Crystal	Symmetry	Functional	Result
braunite Mn7SiO12	-	r2SCAN+U	3d-projected electron count per Mn site in the occupied bands 4.9; occupied Mn 3d band center relative to the valence band maximum -3.99 eV; 3p-projected electron count per Si site in the occupied bands 0.9; occupied Si 3p band center relative to the valence band maximum -6.24 eV; 2p-projected electron count per O site in the occupied bands 5.1; occupied O 2p band center relative to the valence band maximum -4.27 eV
monoclinic MnCu3Zn6	P2_1/m	r2SCAN	3d-projected electron count per Mn site in the occupied bands 5.7; occupied Mn 3d band center relative to the Fermi level -3.29 eV; 3d-projected electron count per Cu site in the occupied bands 9.8; occupied Cu 3d band center relative to the Fermi level -3.37 eV; 3d-projected electron count per Zn site in the occupied bands 10; occupied Zn 3d band center relative to the Fermi level -7.79 eV
triclinic SrBi7Ti6O24	P1	r2SCAN	6s-projected electron count per Bi site in the occupied bands 1.7; occupied Bi 6s band center relative to the valence band maximum -8.27 eV; 6p-projected electron count per Bi site in the occupied bands 1.3; occupied Bi 6p band center relative to the valence band maximum -3.82 eV; 3d-projected electron count per Ti site in the occupied bands 2.0; occupied Ti 3d band center relative to the valence band maximum -3.29 eV
monoclinic KNO	C2/m	r2SCAN	3p-projected electron count per K site in the occupied bands 6.0; occupied K 3p band center relative to the valence band maximum -12.94 eV; 2p-projected electron count per N site in the occupied bands 2.9; occupied N 2p band center relative to the valence band maximum -5.02 eV; 2p-projected electron count per O site in the occupied bands 4.7; occupied O 2p band center relative to the valence band maximum -3.11 eV
orthorhombic NaNb3O8	Ibam	r2SCAN	4d-projected electron count per Nb site in the occupied bands 2.5; occupied Nb 4d band center relative to the valence band maximum -3.75 eV; 2p-projected electron count per O site in the occupied bands 4.9; occupied O 2p band center relative to the valence band maximum -2.42 eV
monoclinic LaAlGe2O7	P2_1/c	r2SCAN	4s-projected electron count per Ge site in the occupied bands 0.5; occupied Ge 4s band center relative to the valence band maximum -7.30 eV; 4p-projected electron count per Ge site in the occupied bands 1.0; occupied Ge 4p band center relative to the valence band maximum -4.13 eV; 2p-projected electron count per O site in the occupied bands 5.0; occupied O 2p band center relative to the valence band maximum -2.42 eV
C6H9N5O4	P-1	r2SCAN+rVV10	2p-projected electron count per C site in the occupied bands 2.1; occupied C 2p band center relative to the valence band maximum -5.87 eV; 1s-projected electron count per H site in the occupied bands 0.6; occupied H 1s band center relative to the valence band maximum -6.79 eV; 2p-projected electron count per O site in the occupied bands 4.7; occupied O 2p band center relative to the valence band maximum -3.39 eV
monoclinic CsZnInI4	P2_1/m	r2SCAN+rVV10	5p-projected electron count per In site in the occupied bands 1.0; 5p-projected electron count per I site in the occupied bands 5.5; occupied I 5p band center relative to the valence band maximum -1.90 eV
orthorhombic SrPdIn	Pnma	r2SCAN	4d-projected electron count per Pd site in the occupied bands 9.5; occupied Pd 4d band center relative to the Fermi level -2.86 eV; 5s-projected electron count per In site in the occupied bands 1.4; occupied In 5s band center relative to the Fermi level -5.41 eV; 5p-projected electron count per In site in the occupied bands 2.4; occupied In 5p band center relative to the Fermi level -2.08 eV
orthorhombic BaSrSn	Pnma	r2SCAN	5p-projected electron count per Ba site in the occupied bands 6.0; occupied Ba 5p band center relative to the valence band maximum -14.20 eV; 5s-projected electron count per Sn site in the occupied bands 1.7; occupied Sn 5s band center relative to the valence band maximum -6.33 eV; 5p-projected electron count per Sn site in the occupied bands 4.5; occupied Sn 5p band center relative to the valence band maximum -0.89 eV
tetragonal MnSn2	I4/mcm	r2SCAN	3d-projected electron count per Mn site in the occupied bands 5.7; occupied Mn 3d band center relative to the Fermi level -2.81 eV; 5s-projected electron count per Sn site in the occupied bands 1.6; occupied Sn 5s band center relative to the Fermi level -7.03 eV; 5p-projected electron count per Sn site in the occupied bands 2.6; occupied Sn 5p band center relative to the Fermi level -3.35 eV
Tl4Y3BiTe8	R-3m	r2SCAN+rVV10	6s-projected electron count per Tl site in the occupied bands 1.9; occupied Tl 6s band center relative to the valence band maximum -5.39 eV; 6p-projected electron count per Tl site in the occupied bands 1.1; 4d-projected electron count per Y site in the occupied bands 1.8; 6s-projected electron count per Bi site in the occupied bands 2.0; occupied Bi 6s band center relative to the valence band maximum -11.43 eV
orthorhombic CuAu8In2	Immm	r2SCAN	5p-projected electron count per In site in the occupied bands 2.3; occupied In 5p band center relative to the Fermi level -3.99 eV
tetragonal Rb2V4O9	P4_2/m	r2SCAN+U	4p-projected electron count per Rb site in the occupied bands 6.0; occupied Rb 4p band center relative to the valence band maximum -10.63 eV; 3d-projected electron count per V site in the occupied bands 3.1; occupied V 3d band center relative to the valence band maximum -3.44 eV; 2p-projected electron count per O site in the occupied bands 4.9; occupied O 2p band center relative to the valence band maximum -3.91 eV
RaLa2PdO5	P4/mbm	r2SCAN	5d-projected electron count per La site in the occupied bands 1.2; occupied La 5d band center relative to the valence band maximum -2.67 eV; 4f-projected electron count per La site in the occupied bands 0.2; occupied La 4f band center relative to the valence band maximum -1.72 eV; 4d-projected electron count per Pd site in the occupied bands 8.5; occupied Pd 4d band center relative to the valence band maximum -2.16 eV
tetragonal La3YRu8P8	P4/mmm	r2SCAN	4d-projected electron count per Ru site in the occupied bands 7.4; occupied Ru 4d band center relative to the Fermi level -3.23 eV; 3p-projected electron count per P site in the occupied bands 3.4; occupied P 3p band center relative to the Fermi level -4.97 eV
tetragonal Ti2Pd2InBi	I-42d	r2SCAN	5p-projected electron count per In site in the occupied bands 2.6; occupied In 5p band center relative to the valence band maximum -2.06 eV; 6s-projected electron count per Bi site in the occupied bands 1.7; occupied Bi 6s band center relative to the valence band maximum -11.60 eV; 6p-projected electron count per Bi site in the occupied bands 3.7; occupied Bi 6p band center relative to the valence band maximum -3.26 eV
orthorhombic LaNi2Sn	Pnma	r2SCAN	5d-projected electron count per La site in the occupied bands 2.2; occupied La 5d band center relative to the Fermi level -2.52 eV; 4f-projected electron count per La site in the occupied bands 0.2; occupied La 4f band center relative to the Fermi level -1.75 eV; 3d-projected electron count per Ni site in the occupied bands 8.9; occupied Ni 3d band center relative to the Fermi level -1.84 eV
triclinic C10H8N2O7P2Sn3	P-1	r2SCAN+rVV10	2p-projected electron count per O site in the occupied bands 5.0; occupied O 2p band center relative to the valence band maximum -4.25 eV
rhombohedral Au3SbTe	R3m	r2SCAN+rVV10	5d-projected electron count per Au site in the occupied bands 9.7; occupied Au 5d band center relative to the Fermi level -3.41 eV; 5s-projected electron count per Sb site in the occupied bands 1.7; occupied Sb 5s band center relative to the Fermi level -9.38 eV; 5p-projected electron count per Sb site in the occupied bands 3.4; occupied Sb 5p band center relative to the Fermi level -3.05 eV
rhombohedral Mg6ZnIn12	R-3	r2SCAN	3d-projected electron count per Zn site in the occupied bands 10; occupied Zn 3d band center relative to the Fermi level -7.69 eV; 5s-projected electron count per In site in the occupied bands 1.4; occupied In 5s band center relative to the Fermi level -4.98 eV; 5p-projected electron count per In site in the occupied bands 2.2; occupied In 5p band center relative to the Fermi level -3.21 eV
tetragonal Sc3AgN	P4/mbm	r2SCAN	3d-projected electron count per Sc site in the occupied bands 1.7; occupied Sc 3d band center relative to the Fermi level -1.97 eV; 4d-projected electron count per Ag site in the occupied bands 9.7; occupied Ag 4d band center relative to the Fermi level -5.01 eV; 2p-projected electron count per N site in the occupied bands 4.3; occupied N 2p band center relative to the Fermi level -4.27 eV
trigonal Rb2InRhO4	P-3m1	r2SCAN	4p-projected electron count per Rb site in the occupied bands 5.9; occupied Rb 4p band center relative to the valence band maximum -11.49 eV; 5s-projected electron count per In site in the occupied bands 0.6; occupied In 5s band center relative to the valence band maximum -5.50 eV; 5p-projected electron count per In site in the occupied bands 0.7; occupied In 5p band center relative to the valence band maximum -3.73 eV
monoclinic Pt2Te3S	C2/m	r2SCAN+rVV10	3p-projected electron count per S site in the occupied bands 4.5; occupied S 3p band center relative to the Fermi level -3.69 eV